First-principles data

| Compound | Space group | Method | Cell volume [Å³] | Number of formula units Z |
|---|---|---|---|---|
| In6N4PAs | P3m1 | DFT-PBEsol | 224.4 | 1 |